First-principles data

GaZn in P4/mmm, #123; r²SCAN; bare Drude plasma energy 12.24 eV; lowest unscreened intraband plasma energy over electric-field directions 11.55 eV; lowest plasmon excitation energy 13.45 eV; localized surface plasmon resonance quality factor −ε_1/ε_2 at 633 nm 1.8; absorptance averaged over the solar spectrum in the opaque limit 10 %; daylight transmittance of a 10 nm film 9 %
Sr6Ni in Cmcm; GGA-PBEsol; volume 44.0 A^3/atom
Zr3YN4 in Pm-3m, #221; r²SCAN; formation energy from the elements -1.91 eV atom⁻¹
alpha-quartz SiO2, vacancy–sulfur complex (V_Si–S_O); HSE (remark: S_O(+2) may not be converged; the host may rearrange around S_O(+2)); E_bind for S_O²⁺ + V_Si⁰ -> (S_O–V_Si)²⁺ (positive means attraction) 12.84 eV
MoSi2-type AlAu2, +1.6% strain applied along the [110] axis; HSE; min. optical phonon freq. at Γ (imag. as negative) 78.87 cm-1
Sr8Ba23RbO32 in P4/mmm, #123; r²SCAN; B_0 77 GPa
monoclinic Cu2SiS3(010)/cubic ScF3(110); r2SCAN+rVV10 with HSE06 band edges; valence band offset E_v(Cu2SiS3) − E_v(ScF3) 6.22 eV; conduction band offset E_c(Cu2SiS3) − E_c(ScF3) -0.0662 eV
IrCoLaP2 in I-4m2, #119, 193Ir Mössbauer resonance; r²SCAN; isomer shift at Ir nuclei with respect to a metallic Ir absorber 0.18 mm/s